| Formula | Space group | Method | Remark | Result |
|---|---|---|---|---|
| WMo2N3 | P6_3/mmc, #194 | PBE | - | volume of the conventional unit cell 121.0 Å³; number of atoms in the cell 12 |
| Rb3KAu2Bi2 | Pm | r2SCAN+rVV10 | - | volume of the conventional unit cell 297.6 Å³; number of atoms in the cell 8 |
| ZrO2 | Pbcn, #60 | rigid-ion Morse (force field) | - | volume of the conventional unit cell (12 atoms) 151.6 Å³; volume per atom 12.63 Å³ |
| Ba2MnTeO6 | Fm-3m, #225 | HSE06 | not the ground state | volume of the conventional unit cell 555.4 Å³; number of atoms in the cell 40 |
| CsTlSn2Te6 | P1, #1 | r2SCAN+rVV10 | - | volume of the conventional unit cell 394.7 Å³; number of atoms in the cell 10; volume per atom 39.47 Å³ |
| Rb3KIn4Sb4H4 | R3m, #160 | PBEsol | - | volume of the conventional unit cell (hexagonal axes) 1398 Å³; number of formula units Z 3 |
| rutile SnO2 | - | PW91 | - | volume of the conventional unit cell 77.90 Å³; number of atoms in the cell 6; volume per atom 12.98 Å³ |
| Mn3Bi | Cmcm | r2SCAN | - | volume of the conventional unit cell 308.8 Å³; number of atoms in the cell 16 |
| Mg2CdI6 | C2/m, #12 | HSE06+D3 | - | volume of the conventional unit cell (Z = 2) 650.7 Å³ |
| Pd2AgSn2 | P3m1 | PET-OMat-S (machine-learned potential) | - | volume of the conventional unit cell 100.7 Å³; number of formula units Z 1 |
| MoSe3 | Imma, #74 | PBEsol | - | volume of the conventional unit cell 354.0 Å³; number of formula units Z 4 |
| LaLu5Nb2O14 | C2/m, #12 | SevenNet-0 (machine-learned potential) | - | volume of the conventional unit cell 573.1 Å³; number of atoms in the cell 44 |
| Y2MnP3 | P6_3/mmc, #194 | PBE | - | volume of the conventional unit cell 437.5 Å³; number of formula units Z 4 |
| RbLiCl2 | Cmcm, #63 | PBE | - | volume of the conventional unit cell 445.6 Å³; number of formula units Z 4 |
| Hf2IrAg | P4/mmm, #123 | HSE06 | - | volume of the conventional unit cell 73.57 Å³; number of formula units Z 1 |
| TiAgIr2 | P4/mmm, #123 | PBEsol | - | volume of the conventional unit cell (Z = 1) 58.53 Å³ |
| Fe2MnGe | P2_1/m, #11 | r2SCAN | - | volume of the conventional unit cell (Z = 2) 102.5 Å³ |
| K2MgNpO6 | Fm-3m, #225 | r2SCAN | - | volume of the conventional unit cell (Z = 4) 548.0 Å³ |
| Janus PtSeS | P3m1, #156 | PBE+D3(BJ) | - | volume of the conventional unit cell (3 atoms) 55.08 Å³; volume per atom 18.36 Å³ |
| La2Zr2O7 | Fd-3m | vdW-DF-cx | - | volume of the conventional unit cell 1246 Å³; number of formula units Z 8 |
| Zn4ScGaO7 | P63/mmc | r2SCAN | - | volume of the conventional unit cell (Z = 2) 302.2 Å³ |
| C9H7CrNO3 | P-1, #2 | r2SCAN+rVV10 | - | volume of the conventional unit cell 428.0 Å³; number of formula units Z 2 |
| Na2CuSe2 | Cmc21 | r2SCAN | - | volume of the conventional unit cell (20 atoms) 444.6 Å³ |
| BaSrNi4 | Immm, #71 | BEEF-vdW | - | volume of the conventional unit cell 260.6 Å³; number of formula units Z 2 |